r²SCAN predicts that hexagonal ZrB2 [P6/mmm] (at the lattice parameters of TiB2) has a ρ(300 K) of 3 μΩ·cm. In the lab, unstrained ZrB2 (AlB2 type, P6/mmm) shows a resistivity of 9.2 μΩ cm (293 K).